First-principles data

Within r²SCAN with HSE06 band edges, the point defect Ni<sub>Ca</sub> in Bi<sub>2</sub>CaO<sub>4</sub> (space group C2/c) (at (0.21, 0.21, 0.34), Wyckoff 8f, defect E<sub>form</sub> minimized over allowed chemical potentials) is found to have a ΔE<sub>f</sub>(q = +2) with the Fermi energy at the VBM of -1.16 eV, a ΔE<sub>f</sub>(q = +1) with the Fermi energy at the VBM of -0.64 eV, a ΔE<sub>f</sub>(q = 0) with the Fermi energy at the VBM of 0.67 eV, a ΔE<sub>f</sub>(q = -1) with the Fermi energy at the VBM of 4.45 eV and a ΔE<sub>f</sub>(q = -2) with the Fermi energy at the VBM of 8.62 eV. Gd2Ge2O7 (space group P1) was studied in DFT-r2SCAN, where its elastic tensor component C<sub>11</sub> equals 226 GPa, its elastic tensor component C<sub>12</sub> equals 84.4 GPa, its elastic tensor component C<sub>13</sub> equals 78.1 GPa, its elastic tensor component C<sub>22</sub> equals 178 GPa, its elastic tensor component C<sub>23</sub> equals 107 GPa and its elastic tensor component C<sub>33</sub> equals 203 GPa. The point defect Fe<sub>Zn</sub> in SeZn was studied in r²SCAN with HSE06 band edges, where its charge-state transition level (0/+1) referenced to the VBM equals 0.76 eV, its charge-state transition level (0/+1) under the CBM equals 1.66 eV, its charge-state transition level (−1/0) referenced to the VBM equals 2.37 eV and its charge-state transition level (−1/0) under the CBM equals 0.04 eV. Experimentally, SeZn (F-43m) has a defect level above the valence band of 1.25 eV (for Fe, single donor (0/+)) and a defect level above the valence band of 1.25 eV (for Fe, donor (0/+), substitutional on cation site). the (001) Al<sub>3</sub>Co<sub>2</sub>Fe surface (space group P4/mmm) (terminated by Fe over Al and, on the other side, terminated by Al over Co, Al and Co) was studied in DFT-r2SCAN, where its mean surface excess energy per unit area equals 2.61 J/m2 and its mean direction-averaged surface stress (tensile positive) equals 2.1 N/m. HgMg<sub>6</sub>O<sub>7</sub> (space group R-3m) was studied in TASK, where its electron effective mass m* equals 1.03 mₑ. C<sub>14</sub>H<sub>9</sub>CuN<sub>6</sub>S (space group P-1) was studied in r²SCAN+rVV10 shifted to the HSE06 gap, where its n(0) equals 1.97, its ε<sub>∞</sub> equals 3.90, its RI at 589 nm equals 2.14, its birefringence in the long-wavelength limit equals 0.574, its birefringence (λ = 589 nm) equals 0.719 and its photon energy hν at the 1 per micron onset of direct absorption equals 2.06 eV. amorphous Hf67Sc33 oxide was studied in r²SCAN+rVV10 (remark: a learned potential made the glass), where its harmonic heat capacity at 100 K equals 0.131 kJ/(kg K), its harmonic heat capacity at 150 K equals 0.201 kJ/(kg K), its harmonic heat capacity at 200 K equals 0.257 kJ/(kg K), its harmonic heat capacity at 250 K equals 0.298 kJ/(kg K), its harmonic heat capacity at room temperature equals 0.328 kJ/(kg K) and its harmonic heat capacity at 400 K equals 0.366 kJ/(kg K). Ag4Au4Ge (space group I4/mmm) was studied in optB88-vdW (remark: doubtful), where its density of electronic states g(E) within roughly 0.2 eV on either side of the Fermi level equals 0.264 states/eV per atom. F<sub>8</sub>InNa<sub>2</sub>V (space group Cmmm) was studied in DFT-HSE06, where its calculated band gap equals 3.66 eV. Within phonons at Γ and the response to a field (r²SCAN), InGa3N4 (space group Cm) is found to have an ε<sub>static</sub> as supplied to AMSET of 10.9 and an effective polar phonon energy of 83 meV. HfMnFe4 (space group F-43m) was studied in DFT-r2SCAN, where its largest local moment equals 3.61 Bohr magnetons, its μ<sub>0M</sub> equals 1.67 T, its abs(P(E<sub>F</sub>)) equals 3 % and its FM stabilisation energy against the most favourable competing order equals 131 meV per magnetic atom. AgAl<sub>3</sub>Y (space group I-4m2) was studied in DFT-r2SCAN, where its ⟨ε<sub>2</sub>^inter⟩ (800–2500 nm) equals 26. Ag<sub>5</sub>O<sub>10</sub>P<sub>2</sub> (space group P-1) was studied in r²SCAN shifted to the HSE06 gap, where its refractive index n for 589 nm light polarised at 33° to the c axis equals 2.25, its n (λ = 589 nm, E at 35° to b) equals 1.92 and its n (λ = 589 nm, E at 43° to a) equals 3.64. Within r²SCAN with HSE06 band edges, O vacancy in Y(SeO3)F (space group P21/m) (site 2e at 0.08 0.25 0.48) (remark: further charges may be stable) is found to have a zero-phonon line for electron capture in charge state +1 of 3.43 eV, a d<sub>FC</sub> (electron capture, initial charge state +1) of 1.13 eV, a mean phonon energy of the q → q − 1 electron-capture transition with q = +1 of 68 meV, a lower bound to the Huang-Rhys S factor for electron capture at a centre in charge state +1 of 16.6, a classical barrier height E<sub>b</sub> for radiationless electron capture at defect charge +1 of 1.17 eV and a vertical emission energy for radiative electron capture by the +1 state of 2.30 eV. rock-salt BaS (space group Fm-3m) was studied in r²SCAN+rVV10 and r²SCAN, where its α<sub>e</sub> equals 2.10, its polaron binding energy E<sub>pol</sub> (electron) equals 69 meV, its m*<sub>pol</sub> (electron) equals 0.69 mₑ, its Fröhlich electron-phonon coupling parameter for holes equals 3.03, its polaron binding energy for holes equals 101 meV and its hole-polaron mass m<sub>pol</sub> equals 1.8 mₑ. Cu<sub>3</sub>VS<sub>4</sub> (100) [P-43m] deposited on CaO<sub>2</sub> (001) [I4/mmm] was studied in r²SCAN+rVV10, where its shortest interatomic distance across the interface equals 2.00 angstrom.